| formula | symmetry | functional | result |
|---|---|---|---|
| Ti4Mo2ZnGe | P4/mmm | GGA-PBEsol | ω_log 21.0 meV; λ⟨ω²⟩ 168 meV²; thermodynamic critical field Hc at 0 K 0 mT |
| RaIn2Ga2 | I4/mmm | GGA-PBEsol | ω_log 10.3 meV; λ⟨ω²⟩ 42 meV² |
| Li3IrAl2 | P-3m1 | GGA-PBEsol | ω_log 17.5 meV; clean-limit London penetration depth 43 nm; ξ0 (clean limit) 335 nm; relative spread of the superconducting gap Δk across the Fermi surface 42 %; λ⟨ω²⟩ 363 meV² |
| LuBe5 | P6/mmm | GGA-PBEsol | ω_log 30.1 meV; clean-limit London penetration depth 45 nm; ξ0 (clean limit) 2442 nm; λ⟨ω²⟩ 787 meV² |
| Ba2CaSi | P4/nmm | GGA-PBEsol | ω_log 6.8 meV; λ⟨ω²⟩ 23 meV² |
| Y2PtZn | Fm-3m | GGA-PBEsol | ω_log 7.7 meV; clean-limit London penetration depth 61 nm; ξ0 (clean limit) 4115 nm; λ⟨ω²⟩ 51 meV² |